Simulation summary

With r2SCAN+rVV10 with HSE06 band edges, we obtain for Fm-3m LiCl(100) on Cmc21 Si2N2O(110) a valence offset (film less substrate) of -0.932 eV and a conduction offset (film less substrate) of 0.310 eV.

With r2SCAN+rVV10 with HSE06 band edges, we obtain for P21/c La2Si2O7(011) on Pmc21 AlGaN2(100) [wurtzite (11-20)] a valence offset (film less substrate) of -1.60 eV and a conduction offset (film less substrate) of 0.96 eV.

With r2SCAN+rVV10 with HSE06 band edges, we obtain for Ibam SiS2(010) deposited on P63mc InN(10-10) a valence offset (film less substrate) of -1.75 eV and a conduction offset (film less substrate) of 1.44 eV.

With r2SCAN+rVV10 with HSE06 band edges, we obtain for P4/nmm LaSF(001) deposited on Pnma CsPbBr3(010) a valence offset (film less substrate) of -1.14 eV and a conduction offset (film less substrate) of -0.458 eV.

With r2SCAN+rVV10 with HSE06 band edges, we obtain for Fm-3m SrO(100) on I4/mmm BaO2(001) a valence offset (film less substrate) of -0.258 eV and a conduction offset (film less substrate) of 0.660 eV.

Calculations on P42/mnm MgF2(100) deposited on Cmce Ba5Sb4(100), coincidence cell 3 with r2SCAN+rVV10 with HSE06 band edges yield a valence offset (film less substrate) of -6.80 eV and a conduction offset (film less substrate) of 2.12 eV.

With r2SCAN+rVV10 with HSE06 band edges, we obtain for P63/mmc WSe2(0001) deposited on Fd-3m Mg2GeO4(111) a valence offset (film less substrate) of 4.35 eV and a conduction offset (film less substrate) of 0.51 eV.

With r2SCAN+rVV10 with HSE06 band edges, we obtain for F-43m SiC(110) deposited on C2/m Ga2O3(100) a valence offset (film less substrate) of 3.04 eV and a conduction offset (film less substrate) of 1.10 eV. In experiments on the interface of SiC with Ga2O3 (amorphous), the valence band offset is 2.8 eV (SiC's edge is the higher, amorphous Ga2O3 with 6H-SiC, by PVD, XPS Kraut method) and the conduction band offset is 0.89 eV (SiC's edge is the higher, amorphous Ga2O3 with 6H-SiC, by PVD, XPS Kraut method).

Calculations on Cmcm Gd3NbO7(100) deposited on Fm-3m CaF2(110) with r2SCAN+rVV10 with HSE06 band edges (remark: 4f levels left out) yield a valence offset (film less substrate) of 2.91 eV and a conduction offset (film less substrate) of -2.32 eV.

With r2SCAN+rVV10 with HSE06 band edges, we obtain for F-43m BP(110) on P42/mnm NiF2(100) a valence offset (film less substrate) of 3.37 eV and a conduction offset (film less substrate) of -0.67 eV.

Calculations on Pnma YF3(101) on R3m InSe(0001) with r2SCAN+rVV10 with HSE06 band edges yield a valence offset (film less substrate) of -4.80 eV and a conduction offset (film less substrate) of 4.39 eV.

Calculations on R-3m RbDyS2(10-14) on F-43m YNiSb(110) with r2SCAN+rVV10 with HSE06 band edges (remark: 4f levels left out) yield a valence offset (film less substrate) of -2.41 eV and a conduction offset (film less substrate) of 0.33 eV.